{"formula": "Zn5Y", "sg": "#191", "xc": "LDA", "cell volume (6 atoms) [Å³]": 92.92}
{"formula": "RhGaS", "sg": "Pmn21", "xc": "GAM", "cell volume (6 atoms) [Å³]": 104.5}
{"formula": "CdZn3Se3Te", "sg": "Imm2", "xc": "Stillinger-Weber (force field)", "cell volume [Å³]": 813.4, "number of formula units Z": 4}
{"formula": "TiK2H6", "sg": "#189", "xc": "r²SCAN+rVV10", "cell volume (9 atoms) [Å³]": 101.0, "volume per atom [Å³]": 11.22}
{"formula": "Al2Ca3S6", "sg": "#146", "xc": "PBEsol", "cell volume (hexagonal axes, Z = 3) [Å³]": 802.6}
{"formula": "Ti2Nb2Ru", "sg": "R-3m", "xc": "HISS", "cell volume (hexagonal axes, Z = 3) [Å³]": 244.4}
{"formula": "FeOF", "sg": "#65", "xc": "r²SCAN+U", "cell volume (12 atoms) [Å³]": 132.4}
{"formula": "Ga2InScO6", "sg": "#146", "xc": "PBEsol", "cell volume (hexagonal axes) [Å³]": 325.4, "number of formula units Z": 3}
{"formula": "Au4I3Cl", "sg": "Pmm2", "xc": "rev-vdW-DF2", "cell volume (8 atoms) [Å³]": 247.8, "volume per atom [Å³]": 30.98}
{"formula": "PdRbKO2", "sg": "#12", "xc": "r2SCAN", "cell volume (Z = 4) [Å³]": 341.2}
{"formula": "fcc Al", "xc": "r2SCAN", "cell volume (4 atoms) [Å³]": 63.72}
{"formula": "Sr4TmO10B3", "sg": "#8", "xc": "r²SCAN+rVV10", "cell volume [Å³]": 492.1, "number of formula units Z": 2}
{"formula": "FeMn2K3F9", "sg": "#194", "xc": "PBE+U", "cell volume (30 atoms) [Å³]": 473.1}
{"formula": "TiZrSr2O6", "sg": "#99", "xc": "PBEsol", "cell volume [Å³]": 131.0, "number of atoms in the cell": 10}
{"formula": "ThNa2Sb2", "sg": "#164", "xc": "r2SCAN", "cell volume (Z = 1) [Å³]": 158.8}
{"formula": "Ir5Nb2Ta2", "sg": "#71", "xc": "HSE12", "cell volume [Å³]": 281.3, "number of atoms in the cell": 18}
{"formula": "ScGa2AlN4", "sg": "Cmmm", "xc": "PET-OMAD-S (machine-learned potential)", "cell volume [Å³]": 153.7, "number of atoms in the cell": 16}
{"formula": "Ba2SrMg3O6", "sg": "C2", "xc": "PBEsol", "cell volume [Å³]": 387.9, "number of atoms in the cell": 24}
{"formula": "C6H9N3S2", "sg": "#4", "xc": "rVV10", "cell volume [Å³]": 462.3, "number of formula units Z": 2, "volume per atom [Å³]": 11.56}
{"formula": "TlBa2NaI6", "sg": "#146", "xc": "PBEsol", "cell volume (hexagonal axes) [Å³]": 1402, "number of formula units Z": 3, "volume per atom [Å³]": 46.72}
{"formula": "Ga4P3As", "sg": "#38", "xc": "PBEsol", "cell volume [Å³]": 331.1, "number of formula units Z": 2}
{"formula": "Ca2TmGaSe5", "sg": "Cmc21", "xc": "r²SCAN+rVV10", "cell volume [Å³]": 881.3, "number of atoms in the cell": 36}
{"formula": "LuIn7Al24P32", "sg": "P-43m", "xc": "r²SCANh", "cell volume [Å³]": 1390, "number of formula units Z": 1}
{"formula": "Zn2MgF6", "sg": "#162", "xc": "r²SCAN+D4", "cell volume (9 atoms) [Å³]": 99.03}
{"formula": "Be2NiZr", "sg": "#63", "xc": "r2SCAN", "cell volume [Å³]": 197.8, "number of atoms in the cell": 16}
{"formula": "SnNb2Ta", "sg": "#131", "xc": "r2SCAN", "cell volume [Å³]": 148.9, "number of atoms in the cell": 8}
{"formula": "CuRu5", "sg": "#189", "xc": "PET-MAD-S 1.6 (machine-learned potential)", "cell volume [Å³]": 79.01, "number of atoms in the cell": 6}
{"formula": "RuBi12O20", "sg": "#197", "xc": "r2SCAN", "cell volume (66 atoms) [Å³]": 1072}
{"formula": "GaBAl2N4", "sg": "#6", "xc": "PET-OMat-S (machine-learned potential)", "cell volume [Å³]": 77.47, "number of atoms in the cell": 8}
{"formula": "GeO2", "sg": "#198", "xc": "LDA", "remark": "doubtful", "cell volume [Å³]": 364.2, "number of atoms in the cell": 24, "volume per atom [Å³]": 15.17}
{"formula": "AlSiCN", "sg": "#31", "xc": "optB86b-vdW", "cell volume (8 atoms) [Å³]": 84.24}
{"formula": "Mo3Y2Si4", "sg": "#14", "xc": "LDA", "cell volume (Z = 2) [Å³]": 289.8}